{"formula": "orthorhombic RuRhNiCu", "sg": "Cmm2, No. 35", "xc": "PET-OMat-S (machine-learned potential)", "unit cell volume (8 atoms) [Å³]": 104.4}
{"formula": "hexagonal WCr2N3", "sg": "P-6m2, No. 187", "xc": "PET-OMat-S (machine-learned potential)", "conventional cell volume (Z = 1) [Å³]": 54.12}
{"formula": "PbHg2ZnTe4", "sg": "I-4", "xc": "vdW-DF-C09", "unit cell volume [Å³]": 558.9, "number of formula units Z": 2}
{"formula": "monoclinic Al11InSb12", "sg": "Cm, No. 8", "xc": "DFT (PBEsol)", "conventional cell volume [Å³]": 1101, "number of atoms in the cell": 48, "volume per atom [Å³]": 22.94}